orthorhombic La$_{3}$As$_{2}$Se in No. 71 by r2SCAN => unit cell volume (Z = 2) 351.8 Å³
MgCu4Tl in F-43m by r²SCAN+SOC => cell volume 347.5 Å³, number of atoms in the cell 24, volume per atom 14.48 Å³
Fe3Si in Fm-3m by PBE => cell volume 175.8 Å³, number of atoms in the cell 16
L12 Cu3Al in Pm-3m by LDA => cell volume V (4 atoms) 46.10 Å³
orthorhombic Li$_{2}$SnSSe$_{2}$ in No. 44 by LC-ωPBE => conventional cell volume 282.1 Å³, number of atoms in the cell 12
trigonal YAlN$_{2}$ in No. 156 by LDA => unit cell volume 55.10 Å³, number of atoms in the cell 4
rock-salt MgTe by r²SCAN+rVV10 => unit cell volume (8 atoms) 208.1 Å³, volume per atom 26.01 Å³
HfNb2VN4 in P3m1 by PBEsol => unit cell volume (8 atoms) 81.39 Å³
tetragonal ZrTa$_{2}$Fe$_{3}$ in No. 123 by PBEsol => volume of the unit cell 86.20 Å³, number of formula units Z 1
orthorhombic MgP$_{2}$ in No. 33 by PBEsol => unit-cell volume (12 atoms) 274.6 Å³, volume per atom 22.89 Å³
monoclinic Ba$_{3}$LaCuAs$_{4}$ in No. 7 by r2SCAN => unit cell volume (72 atoms) 2284 Å³
orthorhombic Ga$_{4}$NAs$_{3}$ in No. 38 by r²SCAN-L => conventional cell volume 317.2 Å³, number of formula units Z 2, volume per atom 19.83 Å³
Zr36Al17SiC18 in P-6m2 by r2SCAN => unit cell volume (Z = 1) 1247 Å³
monoclinic MgSF in No. 12 by PBEsol+D3 => conventional cell volume (Z = 4) 194.1 Å³, volume per atom 16.17 Å³
rhombohedral Al$_{3}$Pt$_{2}$ in No. 166 by SevenNet-l3i5 (machine-learned potential) => unit cell volume (hexagonal axes) 232.8 Å³, number of formula units Z 3
InGa5Se6 in Cm by PET-MAD-S 1.6+D3(BJ) (machine-learned potential) => volume of the conventional unit cell 603.7 Å³, number of atoms in the cell 24, volume per atom 25.15 Å³